Calculated properties

DFT (r2SCAN) predicts that tetragonal Ba4HfTi3O12 (#107) has a distance between the nearest titanium and oxygen atoms of 1.82 Å, a distance between the nearest hafnium and oxygen atoms of 2.07 Å and a distance between the nearest barium and oxygen atoms of 2.83 Å.

r2SCAN+rVV10 predicts that monoclinic RbRe2O2F9 (#13) has a distance between the nearest rhenium and oxygen atoms of 1.66 Å, a distance between the nearest rhenium and fluorine atoms of 1.87 Å and a distance between the nearest rubidium and fluorine atoms of 2.85 Å.

DFT (r2SCAN) predicts that LaBiCu2O2Se2 (P4mm) (remark: signs depend on the cell's orientation) has a piezoelectric strain tensor component d15 of -133 pC/N, a piezoelectric strain tensor component d31 of 0.0 pC/N and a piezoelectric strain tensor component d33 of -2.1 pC/N.

DFT (r2SCAN) predicts that CePtAl (Imm2) (remark: the magnetic order is undecided) has a highest magnetic moment on any atom of 0.78 μ_B, a saturation magnetisation μ_0M_s of 0.15 T and a magnitude of the spin polarization at the Fermi level of 50 %.

DFT (r2SCAN) gives monoclinic Cr3RhAs4 (#10) (remark: metallic, and in good metals electrons carry most of the heat) a B/G ratio of 1.93, a vl of 5.27 km s⁻¹, a shear sound velocity of 2.92 km s⁻¹, a vm of 3.25 km s⁻¹, a θ_Debye of 379 K and a κ_min of 0.95 W/mK.

PET-OMat-S (machine-learned potential) predicts that tetragonal Ta3Cr (#123) (+2% biaxial strain in the (100) plane) has a lowest zone-centre optic mode frequency (negative when imaginary) of 88.21 cm^-1.

DFT (r2SCAN) predicts that a randomly mixed alloy of La3Ni3RhGe4 (#71) has a ΔE_mix of 9.2 meV atom⁻¹, a regular-solution interaction parameter of 0.136 eV per shared site, a density ρ of 7.58 g cm⁻³ and a relative volume deviation from Vegard's law of 0.1 %.

BSE on r2SCAN predicts that monoclinic Ca2Bi2O2Se3 (#12) has a linear dichroism at the O 1s absorption edge of 3.62 Mb.

r2SCAN with HSE06 band edges predicts that crystalline Hf3ZrN4 on amorphous ZrO2 with 7 O/nm² between them (remark: a learned potential made the glass; doubtful) has a φBp of 3.652 eV.

DFT (r2SCAN) gives the (001) surface of Sr3Si4 (Immm) a work function φ of 1.9 eV.

r2SCAN+rVV10 and r2SCAN predicts that orthorhombic Pb3O2Br2 (#62) has a Fröhlich α (electrons) of 2.61, a conduction-band polaron binding energy of 72 meV, a polaron effective mass m*p (electron) of 0.97 m_0 and an average LO phonon energy of 26 meV.

DFT (r2SCAN) gives Hf3Ni2AuZn3 (P-62m) a 5d-projected local density of states at the Fermi level per eV per hafnium atom of 0.83, a 3d-projected local density of states at the Fermi level per eV per nickel atom of 0.34, a 5d-projected local density of states at the Fermi level per eV per gold atom of 0.072 and a 3d-projected local density of states at the Fermi level per eV per zinc atom of 0.010.

r2SCAN+rVV10 predicts that I-42d AgGaSe2(110) on I-42d CdSiAs2(110), fit 3 has an interfacial work of separation of 0.63 J m-2, a d_min across the interface of 2.36 Å and a potential step due to the interface dipole of 0.16 eV.

DFT (r2SCAN) gives orthorhombic Y2TiSnO7 (#74) a modulus of rigidity (G) of 106 GPa, a tensile modulus of 269 GPa, a Poisson's coefficient ν of 0.27, a density ρ of 5.63 g cm⁻³, a B of 193 GPa and an elastic anisotropy index Aᵁ of 0.06.

WC predicts that tetragonal Pb4MnSe2Te3 (#107) (+2.4% biaxial strain in the (001) plane, other dimensions held) (remark: not the ground state) has a highest spin moment of any atom of 4.625 μ_B.

DFT (r2SCAN) gives hexagonal K2SiF6 (P63mc) (remark: signs depend on the cell's orientation) a 13 component of the linear electro-optic tensor r of -0.30 pm/V, a 51 component of the linear electro-optic tensor r of -0.21 pm/V and a 33 component of the linear electro-optic tensor r of -0.15 pm/V.

DFT-PBEsol predicts that nitrogen on the tellurium site in NaCl-type tin monotelluride (1 in 16) has a substitutional energy of 2.3 eV.

r2SCAN+rVV10 gives Cs2Gd6N2Te7 (C2/m) (at 600 K) a 50% thermal conductivity accumulation frequency at 100 nm grain size of 34 cm^-1 and a 90% thermal conductivity accumulation frequency at 100 nm grain size of 314 cm^-1.

SG4 predicts that a two-dimensional crystal of SnGeSe2 has an E_vac − E_CBM of 3.4 eV.

DFT (r2SCAN) predicts that monoclinic GaTi2SbO8(011) surface (#14) has a surface energy σ of 1.2 J m-2.

r2SCAN+rVV10 gives monoclinic PbSn3S4 (#6) an electric field gradient Vzz at Pb of -15.9 ×10²¹ V/m² and an EFG asymmetry parameter η at the Pb site of 0.38.

DFT (r2SCAN) predicts that hexagonal Y3Rh2PtZn3 (#189) has a bulk modulus K of 109 GPa.

DFT (r2SCAN) predicts that TaFe4Ag (F-43m) has a Fe–Fe nearest-neighbor distance of 2.40 Å, a distance between the nearest tantalum and iron atoms of 2.84 Å and a distance between the nearest iron and silver atoms of 2.85 Å.

r2SCAN with HSE06 band edges gives tungsten on the hafnium site in ferroelectric orthorhombic hafnium dioxide (remark: further charges may be stable) an unpaired-electron count n_unp at a net charge of +2 of 0.00, an unpaired-electron count n_unp at a net charge of +1 of 1, an unpaired-electron count n_unp at a net charge of 0 of 2, an unpaired-electron count n_unp at a net charge of -1 of 3 and an unpaired-electron count n_unp at a net charge of -3 of 1.